Simulation summary

The (110) surface of ThAs (Fm-3m) (ending in ThAs over ThAs) was studied in r2SCAN+rVV10, where its work function equals 3.02 eV.
CaMgZn (P4/nmm) was studied in r²SCAN (remark: metallic, and in good metals electrons carry most of the heat), where its bulk over shear modulus equals 2.08, its longitudinal sound speed equals 4.58 km/s, its transverse sound speed equals 2.48 km/s, its mean sound speed equals 2.76 km/s, its Debye temperature equals 282 K and its minimum lattice thermal conductivity equals 0.62 W/(m K).
Na₃Ca₂AuO₆ (C2/m) was studied in r²SCAN, where its elastic constant (C44) equals 31.7 GPa, its elastic constant (C55) equals 41.5 GPa, its elastic constant (C66) equals 55.2 GPa, its elastic constant (C15) equals -4.0 GPa, its elastic constant (C25) equals -3.8 GPa and its elastic constant (C35) equals -5.4 GPa.
Within r²SCAN, BaPt₄P₆ (R3̄) is found to have a shear modulus of 85 GPa and a Young's modulus of 215 GPa.